DFT results

Q: What does r²SCAN+rVV10 give for a-Ta–Hf–Te–O (22.2 at.% Ta, 2.1 at.% Hf, 5.3 at.% Te and 70.4 at.% O) (remark: a learned potential made the glass)?
A: The material density is 7.419 g cm⁻³, the Young's modulus (Y) is 89.815 GPa, the average cation coordination is 5.443, the mean bond length is 1.976 Å and the formation energy per atom is -2.757 eV per atom.

Q: What does r²SCAN+rVV10 give for Ga3Br5 (space group C2/m)?
A: The D_calc is 3.98 g cm⁻³, the signed distance to the hull of all other phases (positive above) is 27 meV per atom and the cohesive energy of the solid is 2.82 eV per atom.

Q: What does DFT-r2SCAN give for Pr24Mg7Mo (space group P4/mmm)?
A: The D_calc is 5.87 g cm⁻³, the signed distance to the hull of all other phases (positive above) is 96 meV per atom and the electronic DOS g(EF) is 1.10 per eV per atom.

Q: What does DFT (LDA) give for LaSn3 (lanthanum tristannide) (space group R-3m)?
A: The D_calc is 7.89 g cm⁻³, the signed distance to the hull of all other phases (positive above) is 35 meV per atom and the electronic DOS g(EF) is 0.53 per eV per atom.

Task: estimate the r²SCAN+rVV10 result for TmMg2SbN4 (space group P2/c).
Answer: D_calc 7.21 g cm⁻³ and signed distance to the hull of all other phases (positive above) 29 meV per atom

Task: estimate the DFT-r2SCAN result for TiNb6MoC8 (space group Fm-3m).
Answer: D_calc 7.52 g cm⁻³, signed distance to the hull of all other phases (positive above) 38 meV per atom, cohesive energy of the solid 7.47 eV per atom and electronic DOS g(EF) 0.31 per eV per atom

Task: estimate the r²SCAN+rVV10 result for La4BiPdSe3 (space group R3m).
Answer: D_calc 7.07 g cm⁻³, signed distance to the hull of all other phases (positive above) 180 meV per atom, cohesive energy of the solid 5.26 eV per atom and electronic DOS g(EF) 0.47 per eV per atom

Task: estimate the DFT-r2SCAN result for Zr7SiO16 (space group Imm2) (no spin).
Answer: D_calc 5.18 g cm⁻³ and cohesive energy of the solid 7.26 eV per atom

Q: What does r²SCAN+rVV10 give for Bi3TeI3F4 (space group P3m1)?
A: The D_calc is 6.54 g cm⁻³, the signed distance to the hull of all other phases (positive above) is 170 meV per atom and the cohesive energy of the solid is 2.97 eV per atom.

Q: What does DFT-r2SCAN give for Hf4ZrIr5 (space group P4/mmm)?
A: The D_calc is 16.95 g cm⁻³, the average nearest-neighbor distance is 2.815 Å, the a-axis lattice constant is 3.087 Å, the lattice constant c is 18.16 Å and the mean distance between the Ir site and its first-shell neighbors is 2.944 Å.

Task: estimate the DFT-r2SCAN result for ThCu2Ge2 (space group I4/mmm).
Answer: D_calc 9.55 g cm⁻³

Task: estimate the DFT-r2SCAN result for AlTaN2 (space group P3m1).
Answer: D_calc 9.24 g cm⁻³, signed distance to the hull of all other phases (positive above) 177 meV per atom, cohesive energy of the solid 6.60 eV per atom and electronic DOS g(EF) 0.29 per eV per atom